Computed values

NaCuSiS3 (space group Cc) by r2SCAN+rVV10 → computed least direct gap 2.62 eV
YZrI6 (space group R32) by HSE06 → computed least direct gap 1.69 eV
antimony(III) oxide (space group C2/m, no. 12) by HSE06 → computed least direct gap 4.01 eV; vs experiment: Sb2O3 (orthorhombic, Pccn): optical gap = 3.3 eV
Sr2P2O7 (space group Pnma) by HSE06 → computed least direct gap 6.99 eV
CsGe (space group C2/c, no. 15) by HSE06 → computed least direct gap 1.88 eV
Tl2PtI4 (space group P4/mmm, no. 123) by HSE06 → computed least direct gap 2.11 eV
In2Te3Se2 (space group C2/m, no. 12) by HSE06 → computed least direct gap 1.34 eV
Cs2SnI2Cl4 (space group I4/mmm, no. 139) by HSE06 → computed least direct gap 2.18 eV
TlCu2TaS4 (space group Ama2) by HSE06 → computed least direct gap 2.56 eV
AgPO3 (space group P212121) by HSE06 → computed least direct gap 4.02 eV
potassium ferrite (space group Pna21, no. 33) by r2SCAN+U+rVV10 → computed least direct gap 3.63 eV
aluminum selenide (space group P61, no. 169) by HSEsol → computed least direct gap 2.89 eV, density 3.92 g/cm³, energy above competing phases 30 meV/atom; vs experiment: Al2Se3 (defect wurtzite, P63mc): band gap = 3.1 eV (300 K), density = 3.91 g/cm³